1. Be$_5$Cl$_6$F$_4$ (I$\bar{4}$, #82): r2SCAN unit cell volume (Z = 2) 698.4 Å³
2. alpha-cadmium sulfate: r2SCAN unit cell volume 147.0 Å³, number of formula units Z 2, volume per atom 12.25 Å³
3. CaNiAl2 (Cmcm): r2SCAN unit cell volume (16 atoms) 297.9 Å³
4. ScZr$_4$NbN$_6$ (C2/m, #12): PBEsol unit cell volume (Z = 2) 274.6 Å³, volume per atom 11.44 Å³
5. Sc$_4$CoPd$_2$Zn (R$\bar{3}$m, #166): r²SCAN+rVV10 unit cell volume (hexagonal axes) 411.2 Å³, number of formula units Z 3
6. Fe$_{21}$Al$_2$B$_6$ (Fm$\bar{3}$m, #225): r2SCAN unit cell volume 1217 Å³, number of atoms in the cell 116
7. NpAl$_3$ (Pm$\bar{3}$m, #221): SevenNet-l3i5 (machine-learned potential) unit cell volume (4 atoms) 77.89 Å³, volume per atom 19.47 Å³
8. NiPtLa$_2$N (P4/mmm): MS-B86bl unit cell volume 97.94 Å³, number of atoms in the cell 5, volume per atom 19.59 Å³
9. AuHf$_4$N$_2$S (P$\bar{6}$m2, #187): r2SCAN unit cell volume 120.5 Å³, number of atoms in the cell 8, volume per atom 15.06 Å³
10. Nb$_2$Pd$_8$As (Immm, #71): r2SCAN unit cell volume 348.0 Å³, number of atoms in the cell 22, volume per atom 15.82 Å³
11. Sc$_4$SnBiN$_2$ (P$\bar{6}$m2, #187): r²SCAN+D3(BJ) unit cell volume (8 atoms) 136.3 Å³
12. Rb$_2$SrS$_4$ (I$\bar{4}$2d, #122): r2SCAN unit cell volume 881.7 Å³, number of formula units Z 4
13. CrAgAl$_2$ (P4mm, #99): r2SCAN unit cell volume 1238 Å³, number of atoms in the cell 80, volume per atom 15.48 Å³
14. Hf$_7$Sn$_3$O$_{20}$ (P2/c, #13): HSE06 unit cell volume 729.0 Å³, number of atoms in the cell 60, volume per atom 12.15 Å³
15. Rh$_3$Sn$_4$ (R$\bar{3}$m, #166): optB88-vdW unit cell volume (hexagonal axes) 417.9 Å³, number of atoms in the cell 21
16. Ca$_3$Ti$_2$SnO$_9$ (P4/mmm, #123): PBEsol unit cell volume (15 atoms) 178.8 Å³